Calculated properties

In₆GaP₇ [#146] by MACE-MPA-0 (machine-learned potential) → atomic volume 25.8 Å³/atom
La₂FePdGe₄ [#38] by r²SCAN → atomic volume 20.7 Å³/atom
WCo₂ [#63] by MACE-MPA-0 (machine-learned potential) → atomic volume 12.1 Å³/atom
Ba₂SSe [#166], -1.6% [0001] uniaxial strain by r²SCAN → atomic volume 34.6 Å³/atom
Mn₄Pd₈MgInBi₂ [#12] by GGA-PBEsol → atomic volume 16.3 Å³/atom
GaTh₂SiSe₂ [#71] by r²SCAN → atomic volume 24.1 Å³/atom
Ho₄Ir₃ [#166] by r2SCAN+D4 → atomic volume 21.6 Å³/atom
BiRhRuO₆ [#102] by r²SCAN → atomic volume 11.8 Å³/atom